Calculated properties

Si81N19 glass (2.289 g/cm3) / r2SCAN+rVV10 (remark: a learned potential made the glass) / harmonic heat capacity (100 K) 0.273 J/(g K) / harmonic heat capacity (150 K) 0.445 J/(g K) / harmonic heat capacity (200 K) 0.574 J/(g K) / harmonic heat capacity (250 K) 0.667 J/(g K) / harmonic heat capacity (300 K) 0.734 J/(g K) / harmonic heat capacity (400 K) 0.820 J/(g K)
Si0.71Ca0.29O0.437N0.849 glass / r2SCAN+rVV10 (remark: a learned potential made the glass) / harmonic heat capacity (100 K) 0.227 J/(g K) / harmonic heat capacity (150 K) 0.376 J/(g K) / harmonic heat capacity (200 K) 0.504 J/(g K) / harmonic heat capacity (250 K) 0.611 J/(g K) / harmonic heat capacity (300 K) 0.699 J/(g K) / harmonic heat capacity (400 K) 0.828 J/(g K)
amorphous Ge46As11Se31S12 / r2SCAN+rVV10 (remark: a learned potential made the glass) / harmonic heat capacity (100 K) 0.232 J/(g K) / harmonic heat capacity (150 K) 0.285 J/(g K) / harmonic heat capacity (200 K) 0.312 J/(g K) / harmonic heat capacity (250 K) 0.326 J/(g K) / harmonic heat capacity (300 K) 0.335 J/(g K) / harmonic heat capacity (400 K) 0.344 J/(g K)
amorphous Co74Fe15Hf11 / r2SCAN (remark: a learned potential made the glass) / harmonic heat capacity (100 K) 0.201 J/(g K) / harmonic heat capacity (150 K) 0.265 J/(g K) / harmonic heat capacity (200 K) 0.296 J/(g K) / harmonic heat capacity (250 K) 0.313 J/(g K) / harmonic heat capacity (300 K) 0.323 J/(g K) / harmonic heat capacity (400 K) 0.334 J/(g K)